Calculated properties

[DFT-PBEsol] ordered Ga0.5Al0.5P [P-4m2, no. 115]: volume of the conventional unit cell = 81.15 Å³, number of atoms in the cell = 4
[r²SCAN+rVV10] PtZnC4N4 [P4_2/mcm, no. 132]: cell volume = 378.3 Å³, number of formula units Z = 2
[r²SCAN+D3(BJ)-ATM] LaSO3Cl [P2_1/m, no. 11]: conventional cell volume (Z = 2) = 269.1 Å³
[r²SCAN-L] Mg3PtGa3Ge2 [P-62m, no. 189]: unit cell volume (Z = 1) = 158.7 Å³